First-principles data

- Ca<sub>2</sub>MnO<sub>4</sub> in I4<sub>1</sub>/acd, No. 142: PBE+U volume of the unit cell (Z = 8) 667.5 Å³, volume per atom 11.92 Å³
- Zr<sub>4</sub>BSe<sub>3</sub> in P6<sub>3</sub>/mmc, No. 194: r²SCAN volume of the conventional unit cell (16 atoms) 301.8 Å³
- GeCO<sub>4</sub> in I-4, No. 82: SevenNet-l3i5 (machine-learned potential) unit cell volume (Z = 2) 137.4 Å³
- BaCu in P6<sub>3</sub>/mmc, No. 194: PET-MAD-S 1.6 (machine-learned potential) unit cell volume (Z = 4) 278.5 Å³